InN$_6$Y$_5$ (space group P2/m, monoclinic) | PET-MAD-S 1.6 (machine-learned potential) | unit-cell volume (Z = 1): 172.6 Å³
BeSe$_4$Zn$_3$ (space group P$\bar{4}$3m, cubic) | PBEsol+D3 | unit cell volume (8 atoms): 162.9 Å³ | volume per atom: 20.36 Å³
Li$_3$Sn$_4$Zn$_2$ (space group P6$_3$/mmc, hexagonal) | DFT-r2SCAN | volume of the conventional unit cell (Z = 2): 389.7 Å³
FeSe$_4$V (space group Cm, monoclinic) | r2SCAN+rVV10 | cell volume V (Z = 2): 235.0 Å³ | volume per atom: 19.58 Å³
O$_{50}$P$_2$W$_{15}$ (space group R$\bar{3}$, rhombohedral) | DFT-r2SCAN | unit cell volume (hexagonal axes): 3208 Å³ | number of atoms in the cell: 201
Au$_6$Se$_5$Tl$_4$ (space group P31m, trigonal) | r2SCANh | volume of the conventional unit cell: 441.3 Å³ | number of formula units Z: 1
Cl$_3$KNa$_2$ (space group Immm, orthorhombic) | PET-OMAD-S (machine-learned potential) | volume of the unit cell (12 atoms): 299.7 Å³
Se$_2$Sn$_3$Te (space group Pnma, orthorhombic) | r2SCAN+rVV10 | unit cell volume: 694.3 Å³ | number of atoms in the cell: 24 | volume per atom: 28.93 Å³
O1-nickel(IV) oxide | r2SCAN+U+rVV10 | unit cell volume (3 atoms): 28.89 Å³
rock-salt EuTe (space group Fm-3m) | r2SCAN+rVV10, at 300 K with vibrations | unit-cell volume: 279.4 Å³ | number of atoms in the cell: 8
CaHf$_2$O$_6$Pb (space group Pmm2, orthorhombic) | DFT-PBEsol | volume of the unit cell (Z = 1): 137.9 Å³
GdTi2Ir2 (space group Fmmm) | DFT-HSE06 | unit cell volume: 384.8 Å³ | number of atoms in the cell: 20